Computed values

- hexagonal ZrPdCuAl (#187): r²SCAN interband ε2 (3 eV) 16, interband ε2 (5 eV) 9.2
- tetragonal Ca2AgAu4Ge3 (#115): r²SCAN interband ε2 (0.5 eV) 75, interband ε2 (0.75 eV) 44, interband ε2 (1 eV) 22, interband ε2 (1.25 eV) 16, interband ε2 (1.5 eV) 14, interband ε2 (2 eV) 16
- cubic V6PtGe (#200): r²SCAN interband ε2 (0.5 eV) 91, interband ε2 (0.75 eV) 47, interband ε2 (1 eV) 52, interband ε2 (1.25 eV) 58, interband ε2 (1.5 eV) 50, interband ε2 (2 eV) 36
- Mg13Al16 (I-43m): r²SCAN interband ε2 (0.5 eV) 245, interband ε2 (0.75 eV) 134, interband ε2 (1 eV) 91, interband ε2 (1.25 eV) 85, interband ε2 (1.5 eV) 59, interband ε2 (2 eV) 27
- monoclinic Pt2Ag5Au5 (#12): r²SCAN interband ε2 (0.5 eV) 83, interband ε2 (0.75 eV) 63, interband ε2 (1 eV) 34, interband ε2 (1.25 eV) 17, interband ε2 (1.5 eV) 14, interband ε2 (2 eV) 12
- monoclinic PdPtSi2 (#11): r²SCAN interband ε2 (0.5 eV) 34, interband ε2 (0.75 eV) 21, interband ε2 (1 eV) 14, interband ε2 (1.25 eV) 12, interband ε2 (1.5 eV) 13, interband ε2 (2 eV) 15
- orthorhombic V4Mo3Ru (#47): r²SCAN interband ε2 (3 eV) 26, interband ε2 (5 eV) 14